First-principles data

According to r²SCAN, InGa$_{2}$ in I4/mmm has an energy above the convex hull of 120 meV per atom, an E$_{coh}$ per atom of 2.57 eV atom⁻¹, an electronic density of states at the Fermi level N(E$_{F}$) of 0.38 per eV per atom, a γ$_{bare}$ of 2.73 mJ/(mol K²) and a crystal density of 6.78 g cm⁻³. According to r²SCAN, Ni2GaAl4 in R-3m has an energy above the convex hull of 102 meV per atom, an E$_{coh}$ per atom of 4.15 eV atom⁻¹, an electronic density of states at the Fermi level N(E$_{F}$) of 0.41 per eV per atom, a γ$_{bare}$ of 6.72 mJ/(mol K²) and a crystal density of 4.47 g cm⁻³. According to r²SCAN, Zr2SnN in P63/mmc has an energy above the convex hull of 54 meV per atom, an E$_{coh}$ per atom of 6.08 eV atom⁻¹, an electronic density of states at the Fermi level N(E$_{F}$) of 0.42 per eV per atom, a γ$_{bare}$ of 3.96 mJ/(mol K²), a crystal density of 7.56 g cm⁻³ and a formation enthalpy with spin-orbit coupling of -1.221 eV atom⁻¹. At the r²SCAN level, SrAg$_{3}$S$_{3}$ in R$\bar{3}$ shows an energy above the convex hull of 101 meV per atom, an E$_{coh}$ per atom of 3.44 eV atom⁻¹, an electronic density of states at the Fermi level N(E$_{F}$) of 0.72 per eV per atom, a γ$_{bare}$ of 11.83 mJ/(mol K²) and a crystal density of 5.17 g cm⁻³. At the r²SCAN level, Pd4Pt4Au in I4/mmm shows an energy above the convex hull of 57 meV per atom, an E$_{coh}$ per atom of 4.72 eV atom⁻¹, an electronic density of states at the Fermi level N(E$_{F}$) of 1.39 per eV per atom, a γ$_{bare}$ of 29.43 mJ/(mol K²), a crystal density of 16.85 g cm⁻³ and a formation enthalpy with spin-orbit coupling of -0.006 eV atom⁻¹. At the r²SCAN level, FeNi$_{2}$RhN in P4/mmm shows an energy above the convex hull of 59 meV per atom, an E$_{coh}$ per atom of 4.89 eV atom⁻¹, an electronic density of states at the Fermi level N(E$_{F}$) of 0.78 per eV per atom, a γ$_{bare}$ of 9.15 mJ/(mol K²) and a crystal density of 8.88 g cm⁻³. At the r²SCAN level, Sc$_{4}$RuAg$_{3}$ in P4/mmm shows an energy above the convex hull of 10 meV per atom, an E$_{coh}$ per atom of 4.26 eV atom⁻¹, an electronic density of states at the Fermi level N(E$_{F}$) of 0.64 per eV per atom, a γ$_{bare}$ of 12.16 mJ/(mol K²) and a crystal density of 6.62 g cm⁻³. At the r²SCAN level, Ba$_{6}$PdPt in P$\bar{3}$1c shows an energy above the convex hull of 20 meV per atom, an E$_{coh}$ per atom of 3.20 eV atom⁻¹, an electronic density of states at the Fermi level N(E$_{F}$) of 0.74 per eV per atom, a γ$_{bare}$ of 13.92 mJ/(mol K²), a crystal density of 4.66 g cm⁻³ and a formation enthalpy with spin-orbit coupling of -0.428 eV atom⁻¹. According to r²SCAN, CaPdSn$_{4}$ in P2$_{1}$/m has an energy above the convex hull of 86 meV per atom, an E$_{coh}$ per atom of 3.58 eV atom⁻¹, an electronic density of states at the Fermi level N(E$_{F}$) of 0.43 per eV per atom, a γ$_{bare}$ of 6.12 mJ/(mol K²), a crystal density of 6.88 g cm⁻³ and a formation enthalpy with spin-orbit coupling of -0.369 eV atom⁻¹. At the r²SCAN level, V$_{5}$Co$_{8}$ in R$\bar{3}$m shows an energy above the convex hull of 120 meV per atom, an E$_{coh}$ per atom of 4.71 eV atom⁻¹, an electronic density of states at the Fermi level N(E$_{F}$) of 0.75 per eV per atom, a γ$_{bare}$ of 23.1 mJ/(mol K²) and a crystal density of 7.79 g cm⁻³. According to r2SCAN+rVV10, Ba4Pd in P2/m has an energy above the convex hull of 0.0 meV per atom, an E$_{coh}$ per atom of 2.94 eV atom⁻¹, an electronic density of states at the Fermi level N(E$_{F}$) of 0.48 per eV per atom, a γ$_{bare}$ of 5.70 mJ/(mol K²) and a crystal density of 4.15 g cm⁻³. According to r²SCAN, MnCrVS$_{4}$ in Cm has an energy above the convex hull of 62 meV per atom, an E$_{coh}$ per atom of 4.41 eV atom⁻¹, an electronic density of states at the Fermi level N(E$_{F}$) of 0.08 per eV per atom, a γ$_{bare}$ of 1.33 mJ/(mol K²) and a crystal density of 4.00 g cm⁻³. According to r²SCAN, Na2PtH2 in I4/mmm has an energy above the convex hull of 2 meV per atom, an E$_{coh}$ per atom of 2.88 eV atom⁻¹, an electronic density of states at the Fermi level N(E$_{F}$) of 0.05 per eV per atom, a γ$_{bare}$ of 0.60 mJ/(mol K²), a crystal density of 5.69 g cm⁻³ and a formation enthalpy with spin-orbit coupling of -0.354 eV atom⁻¹. At the r²SCAN level, NiFeCr$_{4}$S$_{8}$ in F$\bar{4}$3m shows an energy above the convex hull of 0.0 meV per atom, an E$_{coh}$ per atom of 4.27 eV atom⁻¹, an electronic density of states at the Fermi level N(E$_{F}$) of 0.07 per eV per atom, a γ$_{bare}$ of 2.2 mJ/(mol K²) and a crystal density of 3.98 g cm⁻³. According to r²SCAN, Sr$_{3}$In$_{3}$Al$_{2}$ in Cmcm has an energy above the convex hull of 0.0 meV per atom, an E$_{coh}$ per atom of 2.96 eV atom⁻¹, an electronic density of states at the Fermi level N(E$_{F}$) of 0.28 per eV per atom, a γ$_{bare}$ of 5.28 mJ/(mol K²) and a crystal density of 4.66 g cm⁻³. According to r²SCAN, Pt5Cu5B2 in F-43m has an energy above the convex hull of 11 meV per atom, an E$_{coh}$ per atom of 5.23 eV atom⁻¹, an electronic density of states at the Fermi level N(E$_{F}$) of 0.32 per eV per atom, a γ$_{bare}$ of 9.1 mJ/(mol K²), a crystal density of 14.71 g cm⁻³ and a formation enthalpy with spin-orbit coupling of -0.194 eV atom⁻¹. At the r²SCAN level, Ti3VZn2 in Cmmm shows an energy above the convex hull of 8 meV per atom, an E$_{coh}$ per atom of 3.78 eV atom⁻¹, an electronic density of states at the Fermi level N(E$_{F}$) of 0.53 per eV per atom, a γ$_{bare}$ of 7.50 mJ/(mol K²) and a crystal density of 5.79 g cm⁻³. According to r²SCAN, Ba$_{2}$PdAuAl$_{6}$ in R$\bar{3}$m has an energy above the convex hull of 40 meV per atom, an E$_{coh}$ per atom of 3.82 eV atom⁻¹, an electronic density of states at the Fermi level N(E$_{F}$) of 0.24 per eV per atom, a γ$_{bare}$ of 5.6 mJ/(mol K²), a crystal density of 5.29 g cm⁻³ and a formation enthalpy with spin-orbit coupling of -0.512 eV atom⁻¹. At the r2SCAN+rVV10 level, As$_{2}$Te in P$\bar{3}$m1 shows an energy above the convex hull of 51 meV per atom, an E$_{coh}$ per atom of 2.83 eV atom⁻¹, an electronic density of states at the Fermi level N(E$_{F}$) of 0.05 per eV per atom, a γ$_{bare}$ of 0.39 mJ/(mol K²), a crystal density of 6.16 g cm⁻³ and a formation enthalpy with spin-orbit coupling of 0.048 eV atom⁻¹. At the r²SCAN level, NaCeAu$_{2}$P$_{2}$ in P$\bar{3}$m1 shows an energy above the convex hull of 0.0 meV per atom, an E$_{coh}$ per atom of 3.96 eV atom⁻¹, an electronic density of states at the Fermi level N(E$_{F}$) of 0.07 per eV per atom, a γ$_{bare}$ of 0.96 mJ/(mol K²), a crystal density of 8.11 g cm⁻³ and a formation enthalpy with spin-orbit coupling of -0.857 eV atom⁻¹. At the r²SCAN level, CeMgTl in P-62m shows an energy above the convex hull of 0.0 meV per atom, an E$_{coh}$ per atom of 3.00 eV atom⁻¹, an electronic density of states at the Fermi level N(E$_{F}$) of 0.06 per eV per atom, a γ$_{bare}$ of 0.45 mJ/(mol K²), a crystal density of 7.32 g cm⁻³ and a formation enthalpy with spin-orbit coupling of -0.452 eV atom⁻¹. At the r²SCAN level, Y$_{6}$BiP$_{2}$S$_{3}$ in C2/m shows an energy above the convex hull of 67 meV per atom, an E$_{coh}$ per atom of 5.49 eV atom⁻¹, an electronic density of states at the Fermi level N(E$_{F}$) of 0.33 per eV per atom, a γ$_{bare}$ of 9.2 mJ/(mol K²), a crystal density of 5.31 g cm⁻³ and a formation enthalpy with spin-orbit coupling of -1.929 eV atom⁻¹. According to r2SCAN+U, CrP$_{4}$O$_{12}$ in C2/c has an energy above the convex hull of 82 meV per atom, an electronic density of states at the Fermi level N(E$_{F}$) of 0.08 per eV per atom, a γ$_{bare}$ of 3.1 mJ/(mol K²) and a crystal density of 2.94 g cm⁻³. At the r²SCAN level, NbAu2 in P6/mmm shows an energy above the convex hull of 0.0 meV per atom, an E$_{coh}$ per atom of 4.59 eV atom⁻¹, an electronic density of states at the Fermi level N(E$_{F}$) of 0.27 per eV per atom, a γ$_{bare}$ of 1.95 mJ/(mol K²), a crystal density of 15.66 g cm⁻³ and a formation enthalpy with spin-orbit coupling of -0.212 eV atom⁻¹. At the r²SCAN level, SrRhZn2Ga in P4/mmm shows an energy above the convex hull of 81 meV per atom, an E$_{coh}$ per atom of 3.04 eV atom⁻¹, an electronic density of states at the Fermi level N(E$_{F}$) of 0.36 per eV per atom, a γ$_{bare}$ of 4.30 mJ/(mol K²) and a crystal density of 5.92 g cm⁻³. At the r²SCAN level, NiRh$_{2}$ZnC in P4/mmm shows an energy above the convex hull of 52 meV per atom, an E$_{coh}$ per atom of 5.05 eV atom⁻¹, an electronic density of states at the Fermi level N(E$_{F}$) of 0.13 per eV per atom, a γ$_{bare}$ of 1.50 mJ/(mol K²) and a crystal density of 9.48 g cm⁻³. At the r²SCAN level, Au$_{2}$ZnSn in Pmmn shows an energy above the convex hull of 43 meV per atom, an E$_{coh}$ per atom of 3.03 eV atom⁻¹, an electronic density of states at the Fermi level N(E$_{F}$) of 0.32 per eV per atom, a γ$_{bare}$ of 3.04 mJ/(mol K²), a crystal density of 11.92 g cm⁻³ and a formation enthalpy with spin-orbit coupling of -0.147 eV atom⁻¹. At the r²SCAN level, K$_{4}$Au$_{8}$Ga in C2/m shows an energy above the convex hull of 0.0 meV per atom, an E$_{coh}$ per atom of 2.97 eV atom⁻¹, an electronic density of states at the Fermi level N(E$_{F}$) of 0.23 per eV per atom, a γ$_{bare}$ of 7.0 mJ/(mol K²), a crystal density of 9.15 g cm⁻³ and a formation enthalpy with spin-orbit coupling of -0.373 eV atom⁻¹. According to r²SCAN, GdCo$_{2}$B$_{2}$C in I4/mmm has an energy above the convex hull of 41 meV per atom, an E$_{coh}$ per atom of 5.96 eV atom⁻¹, an electronic density of states at the Fermi level N(E$_{F}$) of 0.37 per eV per atom, a γ$_{bare}$ of 5.22 mJ/(mol K²) and a crystal density of 7.85 g cm⁻³. According to r²SCAN, TiNiZnAl in F$\bar{4}$3m has an energy above the convex hull of 65 meV per atom, an E$_{coh}$ per atom of 4.04 eV atom⁻¹, an electronic density of states at the Fermi level N(E$_{F}$) of 0.46 per eV per atom, a γ$_{bare}$ of 4.32 mJ/(mol K²) and a crystal density of 6.14 g cm⁻³. At the r²SCAN level, HfZrCu$_{2}$Ga$_{2}$ in P$\bar{6}$m2 shows an energy above the convex hull of 0.0 meV per atom, an E$_{coh}$ per atom of 4.74 eV atom⁻¹, an electronic density of states at the Fermi level N(E$_{F}$) of 0.23 per eV per atom, a γ$_{bare}$ of 3.24 mJ/(mol K²), a crystal density of 9.11 g cm⁻³ and a formation enthalpy with spin-orbit coupling of -0.491 eV atom⁻¹. At the r²SCAN level, YCo2Zn10 in Fmmm shows an energy above the convex hull of 30 meV per atom, an E$_{coh}$ per atom of 2.37 eV atom⁻¹, an electronic density of states at the Fermi level N(E$_{F}$) of 0.32 per eV per atom, a γ$_{bare}$ of 9.8 mJ/(mol K²) and a crystal density of 7.57 g cm⁻³.